DFT results

At the DFT-HSE06 level, NiV4S8 (P-1) shows a minimum electron effective mass m*e,min over all directions of 0.97 m_e, an electron effective mass along the heaviest direction of 15 m_e and a minimum hole effective mass over all directions of 0.58 m_e.
At the HSE06 + SOC level, Ag1 Cu2 S4 Sb1 (I-42m) shows a minimum electron effective mass m*e,min over all directions of 0.13 m_e, an electron effective mass along the heaviest direction of 0.18 m_e, a density of states effective mass for electrons of 0.15 m_e, a 300 K effective density of conduction-band states NC of 1.4e+18 cm^-3, an effective mass (holes) of 0.55 m_e and a minimum hole effective mass over all directions of 0.40 m_e.
According to DFT-HSE06, In2 Mn1 S6 Ti2 (C2/m) has a minimum electron effective mass m*e,min over all directions of 0.64 m_e, an electron effective mass along the heaviest direction of 1.2 m_e, a density of states effective mass for electrons of 0.97 m_e, a 300 K effective density of conduction-band states NC of 2.4e+19 cm^-3, an effective mass (holes) of 0.27 m_e and a minimum hole effective mass over all directions of 0.12 m_e.